Within DFT-HSE06, HfMoN2 [P63/mmc] is found to have a volume of the unit cell of 87.12 Å³ and a number of atoms in the cell of 8.
LiYPb2 [P4/nmm] was studied in DFT-r2SCAN, where its unit cell volume (8 atoms) equals 201.9 Å³ and its volume per atom equals 25.24 Å³.
TiMnSe4 [C2/m] was studied in optPBE-vdW, where its conventional cell volume equals 268.7 Å³ and its number of formula units Z equals 2.
Within r²SCAN+U+rVV10, CuMnBr6 [P-1] is found to have a conventional cell volume (Z = 1) of 220.0 Å³ and a volume per atom of 27.50 Å³.
Within BLYP, HfWO4 [P4/mmm] is found to have a volume of the conventional unit cell of 65.44 Å³, a number of formula units Z of 1 and a volume per atom of 10.91 Å³.
Ag2AlBS4 [C2] was studied in DFT-r2SCAN, where its volume of the unit cell (16 atoms) equals 297.6 Å³ and its volume per atom equals 18.60 Å³.
Within SevenNet-l3i5 (machine-learned potential), Ti4SnGeO12 [C222] is found to have a unit cell volume of 731.4 Å³ and a number of formula units Z of 2.
Within revPBE, B2 NiAl is found to have a unit cell volume of 24.68 Å³ and a number of atoms in the cell of 2.
Within Stillinger-Weber (force field), CdHgS2 [Pna21] is found to have a unit cell volume (16 atoms) of 399.7 Å³ and a volume per atom of 24.98 Å³.
Within DFT-r2SCAN, CsRb7As2I2 [Pm] is found to have a volume of the conventional unit cell (12 atoms) of 638.1 Å³.
C16 Zr2Rh was studied in DFT-PBE, where its unit cell volume equals 239.5 Å³ and its number of atoms in the cell equals 12.
Within r²SCAN+rVV10, Ca5MnBi2N2 [P4/mmm] is found to have a unit cell volume of 217.7 Å³ and a number of formula units Z of 1.
CdSnSb2 [I-42d] was studied in PET-MAD-S 1.6 (machine-learned potential), where its unit-cell volume equals 558.1 Å³ and its number of formula units Z equals 4.
Within PET-OMat-S (machine-learned potential), CoAu5 [Cmmm] (remark: not the ground state; doubtful: it relaxed to a cell whose proportions differ from the given one's by over 8%) is found to have a conventional cell volume (Z = 2) of 204.1 Å³.
Within DFT-r2SCAN, MnTiN2 [P3m1] is found to have a cell volume V of 42.56 Å³ and a number of atoms in the cell of 4.
HgMgS2 [R3m] was studied in DFT-PBEsol, where its cell volume V (hexagonal axes, 12 atoms) equals 287.5 Å³.